Computed values

Mn3O8Zn2 (Pmn21)
functional: r²SCAN+U
minimum Mn–O interatomic distance: 1.85 Å
minimum Zn–O interatomic distance: 1.93 Å

rutile CrO2 (P42/mnm)
functional: r²SCAN+U
minimum Cr–O interatomic distance: 1.89 Å

AuNTi2 (R-3m)
functional: DFT-r2SCAN
minimum Ti–N interatomic distance: 2.08 Å
minimum Ti–Au interatomic distance: 2.84 Å

YMg4Cu (Pmma)
functional: DFT-r2SCAN
minimum Mg–Cu interatomic distance: 2.63 Å
minimum Y–Cu interatomic distance: 2.96 Å